Computed values

Ba6SrCuSn8O24 (Cm) / r2SCANh (remark: the magnetic order is undecided) / maximum atomic magnetic moment μ_max: 0.67 Bohr magnetons / saturation magnetic polarisation Js: 0.02 T / energy gain of the FM state over the most stable alternative spin configuration: 0.0 meV per magnetic atom